DFT results

Mn₂Pt₂Cu₃(311̄) surface in C2/m was studied in PET-MAD, on structures that it relaxed and DFT didn't (remark: on (31−1), next to Mn), where its barrier to splitting adsorbed H2 by a learned potential, which relaxed the structures equals 0.02 eV and its transition-state energy for splitting H2 by a learned potential, which relaxed the structures equals -0.80 eV.